Calculated properties

With r2SCAN, we obtain for Ca₃N₈NbTa₃ (space group R-3m) a heat of formation of -1.37 eV per atom.

With r²SCAN+U+rVV10, we obtain for Cl₆CrCsV (space group P312) a heat of formation of -1.69 eV per atom.

With r2SCAN, we obtain for lithium titanium disulfide (space group R-3m) a heat of formation of -1.63 eV per atom.

Calculations on Au₈Ca₃Sn (space group R3m) with r2SCAN yield a heat of formation of -0.54 eV per atom.

Calculations on Mg2Pd3Sn (space group P-3m1) with MS0 (remark: doubtful: it includes the strain energy of another functional's geometry) yield a heat of formation of -0.78 eV per atom.

With r2SCAN, we obtain for lutetium(III) selenide (space group R-3c) a heat of formation of -2.07 eV per atom.

Calculations on Ba2YPuS6 (space group P21/c) with r²SCAN+rVV10 yield a heat of formation of -2.12 eV per atom.

Calculations on Cs4AuSe (space group I41/amd) with r2SCAN yield a heat of formation of -0.73 eV per atom.